According to r2SCAN+rVV10, La5InS4 in No. 87 has an imaginary part of the interband dielectric function at 3 eV of 4.2 and an imaginary part of the interband dielectric function at 5 eV of 4.3. According to r²SCAN, LaNiPdGa2 in No. 129 has an imaginary part of the interband dielectric function at 0.5 eV of 96, an imaginary part of the interband dielectric function at 0.75 eV of 52, an imaginary part of the interband dielectric function at 1 eV of 39, an imaginary part of the interband dielectric function at 1.25 eV of 24, an imaginary part of the interband dielectric function at 1.5 eV of 19 and an imaginary part of the interband dielectric function at 2 eV of 14.